First-principles data

r2SCAN+U run on cubic Rb₂MnF₆ finished: magnetic moment per formula unit = 3.00 μB
DFT-PBEsol run on spinel MgV₂O₄ (remark: not the ground state) finished: net magnetic moment = 3.79 μB/formula unit
DFT (r2SCAN) run on MnCo₃ in #166 finished: total magnetic moment = 9.10 μB/formula unit
r2SCAN+rVV10 run on Fe2CuAuP2 in P21/m finished: magnetic moment = 0.00 μB per formula unit
r2SCAN0 run on Ba24Sr11GaO36 in Pm (remark: the magnetic order is undecided) finished: magnetic moment = 1.00 μB/formula unit
TM run on UPtGa₅ in #123 (remark: not the ground state; doubtful) finished: M_tot per f.u. = 1.32 μB
r2SCAN+rVV10 run on Ta₂PdS₅ in #63 finished: total spin moment per formula unit = 0.00 μB
DFT (r2SCAN) run on YbAlSi in #109 finished: total spin moment = 0.00 μB per formula unit
DFT-PBE run on Sc₃Mn₃Ge₂Si in #189 (remark: other calculations of this phase find no net moment) finished: M_tot per f.u. = 6.17 μB
DFT (r2SCAN) run on V₂NS in #194 finished: total spin moment = 0.00 μB per formula unit
rev-vdW-DF2 run on LiPbO(OH) in #31 finished: total magnetic moment = 0.00 μB/formula unit
HSEsol run on CaCd2AsP in P-3m1 finished: net moment = 0.00 μB/formula unit
DFT (r2SCAN) run on SmMnCoSiC in #12 (remark: 4f moments left out) finished: M_tot per f.u. = 0.00 μB
DFT (r2SCAN) run on LiVN2 in P41212 finished: M_tot per f.u. = 0.00 μB
DFT (r2SCAN) run on BaPbFe₂O₅ in #5 finished: magnetic moment = 0.00 μB per formula unit
DFT-PBE run on La₃Pu₂Sb₃ in #193 finished: total magnetic moment = 14.02 μB per formula unit
DFT (r2SCAN) run on Mn₈Si in #166 finished: total magnetic moment = 0.00 μB per formula unit
DFT (r2SCAN) run on Sc4As3Se in P-3m1 finished: net moment = 0.00 μB/formula unit
r2SCAN+D4 run on As₂S₃ in #5 finished: magnetic moment = 0.00 μB per formula unit
r2SCAN+rVV10 run on Ba7AgGa5Se15 in P31c finished: total spin moment = 0.00 μB per formula unit
DFT-PBEsol run on CaMgSi in #62 finished: total spin moment = 0.00 μB/formula unit
r2SCAN+rVV10 run on zircon-type DyAsO₄ (remark: 4f moments left out) finished: total spin moment per formula unit = 0.00 μB
r2SCAN+rVV10 run on InNbF₈ in #87 finished: magnetic moment per formula unit = 0.00 μB
DFT (r2SCAN) run on Na₄CrPtF₁₂ in #166 (remark: another spin order may be lower) finished: net magnetic moment = 2.00 μB per formula unit
DFT (r2SCAN) run on Er2FeNiC2 in P42/mmc (remark: 4f moments left out) finished: total spin moment = 0.00 μB per formula unit
DFT (r2SCAN) run on Li3NiS8 in R-3 finished: net magnetic moment = 0.00 μB per formula unit
DFT (r2SCAN) run on InSbTe₂ in #141 finished: total spin moment per formula unit = 0.00 μB
vdW-DF2 run on UIr2Ge2 in P4/nmm (remark: not the ground state) finished: magnetic moment = 2.28 μB/formula unit
r2SCAN+rVV10 run on Sr2CaSnSe2S2 in Cm finished: net magnetic moment = 0.00 μB/formula unit
DFT (r2SCAN) run on Sr₈GaGe₂ in #12 finished: net moment = 0.00 μB/formula unit
DFT (r2SCAN) run on ZnAu₂SnS₄ in #121 finished: magnetic moment = 0.00 μB/formula unit
r2SCAN+U run on Pu2HBr3 in C2/m finished: magnetic moment = 12.0 μB per formula unit